Calculated properties

r2SCAN+rVV10 gives cubic Ar(100)/monoclinic TaON(100) a separation work of 0.183 J/m2, a minimum atom–atom distance between film and substrate of 3.30 Å and an interface dipole of -0.398 eV.

r2SCAN gives hexagonal terbium indate [P6<sub>3</sub>cm] (at a temperature of 300 K) a phonon thermal conductivity (κ<sub>ph</sub>) of 13 W/m·K, a monoisotopic lattice thermal conductivity of 13 W/m·K, a phonon thermal conductivity for a grain size of 100 nm of 5.9 W/m·K, a lattice thermal diffusivity α<sub>L</sub> of 5.5 mm²/s, a constant-volume volumetric heat capacity ρc_v of 2.37 MJ/(m³ K) and a heat-capacity-weighted anharmonic linewidth-to-frequency ratio in percent of 1.8.